At the r²SCAN level, a (100)-oriented surface of cubic Fe₃Cd₂B in P4₁32 shows a surface energy σ of 1.10 J/m2.
According to r²SCAN, a (121)-oriented surface of andalusite-type Al₂GeO₅ (outermost layer Al (out of AlO), subsurface 2 O (out of Al₂Ge₂O₇), Al, O, Al₂Ge₂O₅ (out of Al₂Ge₂O₇), O (out of AlO) and O) has a surface energy σ of 1.34 J/m2.